DFT results

DFT-HSE06 predicts that Be_B in B2BaSe4 (space group No. 9) (4a (0.08, 0.48, 0.91)) (remark: further charges may be stable) has a transition level above valence band (0/-1) of 0.39 eV and a transition level below conduction band (0/-1) of 2.53 eV.

r2SCAN with HSE06 band edges gives Cu on Mg's site in MgO (space group Fm-3m) a unpaired electrons (charge +2) of 1, a unpaired electrons (charge +1) of 2, a unpaired electrons (charge 0) of 1 and a unpaired electrons (charge -1) of 0.00.